Computed values

With r²SCAN+rVV10, we obtain for CaMg2N2(0001) grown on NaBr(100) a work of separation (WoS) of 0.281 J m-2, a shortest distance across the interface of 2.93 Å and an interfacial dipole of 0.184 eV.
With r²SCAN, we obtain for CaCo2GeAs in I4mm a stiffness coefficient c11 of 192 GPa, a stiffness coefficient c12 of 34.0 GPa, a stiffness coefficient c13 of 58.9 GPa, a stiffness coefficient c33 of 136 GPa, a stiffness coefficient c44 of 65.0 GPa and a stiffness coefficient c66 of 64.7 GPa.
Calculations on Zr2S in Pnnm, orthorhombic (300 K) with r²SCAN yield a median free path ℓ of the phonons that carry heat of 61 nm, a median phonon group velocity (heat-carrying modes) of 3.0 km/s and a median lifetime of heat-carrying phonons of 20 ps.
Calculations on gamma-C2S with r²SCAN yield a frequency of the strongest Raman-active phonon of 811 cm⁻¹, an area percentage of the strongest Raman peak of 34, a Raman efficiency of the strongest peak of 27 ×10⁻⁹ per cm per sr, a Raman efficiency (total) of 80 ×10⁻⁹ per cm per sr and an average electronic dielectric constant of 2.82.